Calculated properties

Zr6IrGe2 [P-62m] by r2SCAN (remark: metallic, and in good metals electrons carry most of the heat) => bulk over shear modulus 2.29, longitudinal sound speed 5.02 km/s, transverse sound speed 2.64 km/s, mean sound speed 2.95 km/s, Debye temperature 322 K, minimum lattice thermal conductivity 0.77 W/(m K)
Y2ScTe [Amm2] by r2SCAN+rVV10 (remark: metallic, and in good metals electrons carry most of the heat) => bulk over shear modulus 1.69, longitudinal sound speed 4.50 km/s, transverse sound speed 2.59 km/s, mean sound speed 2.87 km/s, Debye temperature 284 K, minimum lattice thermal conductivity 0.59 W/(m K)
GeHfSe4 [Cmc21, #36] by r2SCAN+rVV10 => bulk over shear modulus 1.43, longitudinal sound speed 3.09 km/s, transverse sound speed 1.86 km/s, mean sound speed 2.05 km/s, Debye temperature 211 K, minimum lattice thermal conductivity 0.45 W/(m K)
AlLa2Mg3Pd2 [Cm, #8] by r2SCAN (remark: metallic, and in good metals electrons carry most of the heat) => bulk over shear modulus 2.10, longitudinal sound speed 4.33 km/s, transverse sound speed 2.34 km/s, mean sound speed 2.61 km/s, Debye temperature 274 K, minimum lattice thermal conductivity 0.62 W/(m K)
Mg6PtIn2 [P-62m] by r2SCAN (remark: metallic, and in good metals electrons carry most of the heat) => bulk over shear modulus 2.06, longitudinal sound speed 4.06 km/s, transverse sound speed 2.20 km/s, mean sound speed 2.46 km/s, Debye temperature 265 K, minimum lattice thermal conductivity 0.62 W/(m K)
CrRu3 [Imm2, #44] by r2SCAN (remark: metallic, and in good metals electrons carry most of the heat) => bulk over shear modulus 1.70, longitudinal sound speed 6.54 km/s, transverse sound speed 3.76 km/s, mean sound speed 4.17 km/s, Debye temperature 523 K, minimum lattice thermal conductivity 1.4 W/(m K)
AgSe4Sn3 [Cmmm, #65] by r2SCAN+rVV10 (remark: metallic, and in good metals electrons carry most of the heat) => bulk over shear modulus 2.72, longitudinal sound speed 3.77 km/s, transverse sound speed 1.87 km/s, mean sound speed 2.10 km/s, Debye temperature 215 K, minimum lattice thermal conductivity 0.49 W/(m K)
Pd2Y3Zn [P-3m1, #164] by r2SCAN (remark: metallic, and in good metals electrons carry most of the heat) => bulk over shear modulus 2.70, longitudinal sound speed 4.29 km/s, transverse sound speed 2.13 km/s, mean sound speed 2.40 km/s, Debye temperature 255 K, minimum lattice thermal conductivity 0.61 W/(m K)
Pt2Zn [P2/m, #10] by r2SCAN (remark: metallic, and in good metals electrons carry most of the heat) => bulk over shear modulus 3.17, longitudinal sound speed 4.27 km/s, transverse sound speed 2.01 km/s, mean sound speed 2.26 km/s, Debye temperature 276 K, minimum lattice thermal conductivity 0.77 W/(m K)
Ba4Nb2TeO12 [R3m] by r2SCAN => bulk over shear modulus 1.92, longitudinal sound speed 5.38 km/s, transverse sound speed 2.98 km/s, mean sound speed 3.32 km/s, Debye temperature 406 K, minimum lattice thermal conductivity 1.1 W/(m K)
AlZr8 [I4/mmm, #139] by r2SCAN (remark: metallic, and in good metals electrons carry most of the heat) => bulk over shear modulus 2.38, longitudinal sound speed 4.85 km/s, transverse sound speed 2.52 km/s, mean sound speed 2.82 km/s, Debye temperature 298 K, minimum lattice thermal conductivity 0.69 W/(m K)
Ag3AlBa [Cmcm, #63] by r2SCAN (remark: metallic, and in good metals electrons carry most of the heat) => bulk over shear modulus 3.14, longitudinal sound speed 3.26 km/s, transverse sound speed 1.54 km/s, mean sound speed 1.74 km/s, Debye temperature 182 K, minimum lattice thermal conductivity 0.44 W/(m K)